Within r2SCAN + SOC, the Fe-Rh-Pd compound Fe5RhPd4 [P4/mmm] is found to have a spin magnetisation of 1.56 T. C16H20MnN6O8 [P-1] was studied in r2SCAN + SOC, where its spin magnetisation equals 0.13 T.